Simulation summary

harmonic phonons (r2SCAN, with PBEsol+U's Born charges) predicts that CaCrLaO$_6$V (Pc, No. 7) has a zero-point vibrational energy (ZPVE) from the r2SCAN meta-GGA of 64.1 meV per atom, a highest lattice vibrational frequency from the r2SCAN meta-GGA of 746 cm-1, a minimum r2SCAN phonon frequency at cell-doubling zone-boundary points (negative if imaginary) of 75 cm-1, a first phonon band gap edge ratio from r2SCAN (upper/lower, 1 when there is no gap) of 1.05 and a C$_V$ per unit volume at 298 K (r²SCAN, harmonic) of 2.871 MJ/(m³·K).